[hybrid DFT (HSE06)] ZnN (#216), on the lattice of CoN (remark: without LO-TO splitting): highest zone-center phonon = 626 cm⁻¹